Calculated properties

ZrTiSnTe<sub>6</sub> (P3m1) / HSE06+D3(BJ) / cell volume V (Z = 1) 246.4 Å³ / volume per atom 27.38 Å³
matlockite-type lead fluorobromide / HSE06 / unit cell volume 139.0 Å³ / number of atoms in the cell 6 / volume per atom 23.16 Å³
CaLaNi<sub>2</sub>Pb<sub>2</sub> (P-3m1) / HSE06 / cell volume 137.2 Å³ / number of formula units Z 1
HfMo2Si6 (C222) / PBEsol / unit-cell volume 253.8 Å³ / number of formula units Z 2 / volume per atom 14.10 Å³
Zr6SeS3 (Amm2) / HSE06+D3(BJ) / cell volume V 373.1 Å³ / number of formula units Z 2
RbIF<sub>6</sub> (Fm-3m) / PBE / cell volume 923.2 Å³ / number of atoms in the cell 32
pyrite-type ruthenium disulfide / PBE / conventional cell volume 180.2 Å³ / number of formula units Z 4
BaPdH2 (P4/mbm) / PBEsol / conventional cell volume (8 atoms) 121.6 Å³
YScAl<sub>2</sub>N<sub>4</sub> (Pmmm) / PBEsol / unit cell volume 87.27 Å³ / number of atoms in the cell 8
Li<sub>4</sub>ZnF<sub>6</sub> (P-31m) / r²SCAN / unit cell volume 99.66 Å³ / number of formula units Z 1
Ta<sub>2</sub>Co<sub>2</sub>AlAs (Pmn2<sub>1</sub>) / MACE-MPA-0 (machine-learned potential) / cell volume (12 atoms) 188.6 Å³
Sc<sub>2</sub>NiZn<sub>3</sub> (R-3m) / LDA / cell volume (hexagonal axes, 18 atoms) 264.6 Å³
germanium / GFN1-xTB (tight binding) / conventional cell volume 195.1 Å³ / number of atoms in the cell 8
PbTiO3 (Amm2) / SevenNet-l3i5 (machine-learned potential) / unit cell volume 131.1 Å³ / number of formula units Z 2 / volume per atom 13.11 Å³
RbKNaAuF6 (F-43m) / r²SCAN / cell volume V 639.4 Å³ / number of formula units Z 4
CaGeN2 (I-42d) / r2SCANh / unit-cell volume (Z = 4) 209.0 Å³
ScZrRuFe (F-43m) / PET-OMat-S (machine-learned potential) / volume of the unit cell (16 atoms) 260.2 Å³ / volume per atom 16.26 Å³
Ti<sub>2</sub>HfN<sub>3</sub> (Immm) / HSE06 / volume of the conventional unit cell 121.9 Å³ / number of atoms in the cell 12 / volume per atom 10.16 Å³
ordered Ga<sub>0.5</sub>Al<sub>0.5</sub>P<sub>0.5</sub>As<sub>0.5</sub> (Pmm2) / PET-OMat-S (machine-learned potential) / conventional cell volume (4 atoms) 88.84 Å³
BeAg2I4 (I-42m) / PBEsol / unit-cell volume 467.2 Å³ / number of formula units Z 2
Li<sub>3</sub>AcAs<sub>2</sub> (C2/m) / r2SCAN+D3(BJ)-ATM / conventional cell volume (12 atoms) 242.0 Å³ / volume per atom 20.16 Å³
ZrNb<sub>3</sub>C<sub>4</sub> (R-3m) / PBE / cell volume (hexagonal axes) 279.9 Å³ / number of atoms in the cell 24
ScPt2Sn (P4/mmm) / LDA / unit cell volume 68.30 Å³ / number of atoms in the cell 4 / volume per atom 17.07 Å³
MnRh<sub>5</sub>Au<sub>2</sub> (I4/mmm) / r²SCAN (remark: not the ground state) / unit-cell volume (Z = 2) 234.2 Å³
Ga<sub>2</sub>BiSbS<sub>4</sub> (P2) / PET-OMat-S (machine-learned potential) / cell volume V 183.1 Å³ / number of formula units Z 1
ordered Hf<sub>0.5</sub>Ti<sub>0.5</sub>Zr<sub>2</sub>In<sub>2</sub> (P4/m) / HSE06 / unit cell volume (10 atoms) 225.0 Å³
ordered Ru<sub>2</sub>NiAl<sub>1.5</sub>Ga<sub>1.5</sub> (I4/mmm) / HSE06 / cell volume (24 atoms) 309.2 Å³
ScAg<sub>2</sub> (I4/mmm) / PBEsol / volume of the unit cell 108.1 Å³ / number of atoms in the cell 6
SrSiH2 (P21/m) / r2SCAN+rVV10 / volume of the conventional unit cell 123.8 Å³ / number of atoms in the cell 8
GeIn<sub>2</sub>S<sub>2</sub>Te<sub>2</sub> (R3m) / rVV10 / unit cell volume (hexagonal axes) 564.3 Å³ / number of atoms in the cell 21 / volume per atom 26.87 Å³
Mg<sub>3</sub>ZnO<sub>4</sub> (Pm-3m) / PBEsol / unit-cell volume 75.58 Å³ / number of formula units Z 1 / volume per atom 9.447 Å³
Fe2Ru9Cu (P4/mmm) / PET-OMat-S (machine-learned potential) / unit cell volume 158.6 Å³ / number of atoms in the cell 12 / volume per atom 13.22 Å³